Computed values

rhombohedral VCo$_2$Ni (R$\bar{3}$m, no. 166) was studied in r²SCAN, where its F$_{vib}$(50 K) equals 41 meV/atom, its F$_{vib}$(100 K) equals 40 meV/atom, its F$_{vib}$(200 K) equals 28 meV/atom, its F$_{vib}$(298 K) equals 6 meV/atom, its F$_{vib}$(600 K) equals -102 meV/atom and its F$_{vib}$(1000 K) equals -304 meV/atom.